Task: estimate the PBE result for GaIn3As4 (space group Pm).
Answer: volume of the unit cell 224.9 Å³ and number of formula units Z 1

Q: What does PET-OMat-S (machine-learned potential) give for ordered Na0.5Li0.5Ge (space group C2/c)?
A: The volume of the unit cell (16 atoms) is 425.6 Å³ and the volume per atom is 26.60 Å³.

Q: What does r2SCAN+D3(BJ) give for MoW2S3Se3 (space group Cm)?
A: The volume of the unit cell (18 atoms) is 346.3 Å³ and the volume per atom is 19.24 Å³.

Task: estimate the PBEsol result for Ti7Ni3Pt6N3 (space group Pm-3m).
Answer: volume of the unit cell (Z = 2) 477.3 Å³

Q: What does r²SCAN give for HfTe (space group I41md)?
A: The volume of the unit cell (Z = 4) is 188.0 Å³.

Q: What does r²SCAN give for Ag5Pd5Sn2 (space group Pmmm)?
A: The volume of the unit cell is 203.4 Å³ and the number of atoms in the cell is 12.

Q: What does r²SCAN give for Cr2Ge (space group P-62m)?
A: The volume of the unit cell is 137.2 Å³, the number of formula units Z is 3 and the volume per atom is 15.25 Å³.

Task: estimate the PBEsol result for Ga2Ce6ON (space group Fm-3m).
Answer: volume of the unit cell 857.3 Å³ and number of formula units Z 4

Q: What does r²SCAN give for Zr3AsSe3 (space group P3m1)?
A: The volume of the unit cell (7 atoms) is 162.6 Å³.

Task: estimate the LDA result for Ga3InN3As (space group Cm).
Answer: volume of the unit cell 234.2 Å³, number of atoms in the cell 16 and volume per atom 14.64 Å³

Task: estimate the r²SCAN result for VTi3C3N (space group R3m).
Answer: volume of the unit cell (hexagonal axes, 24 atoms) 231.3 Å³ and volume per atom 9.638 Å³

Task: estimate the r2SCAN+rVV10 result for GaMnBa2S5 (space group Cmc21).
Answer: volume of the unit cell (Z = 4) 876.2 Å³ and volume per atom 24.34 Å³

Task: estimate the rev-vdW-DF2 result for Pt6GeSi2 (space group P-6).
Answer: volume of the unit cell 136.4 Å³ and number of formula units Z 1

Task: estimate the HSE06 result for Sn2Cd2As3P (space group C2).
Answer: volume of the unit cell 441.8 Å³ and number of formula units Z 2

Task: estimate the rMS-RPBEl result for Mg4Te7O (space group R3).
Answer: volume of the unit cell (hexagonal axes) 992.0 Å³, number of formula units Z 3 and volume per atom 27.56 Å³

Task: estimate the WC result for WHfO4 (space group Pmn21).
Answer: volume of the unit cell 142.0 Å³ and number of atoms in the cell 12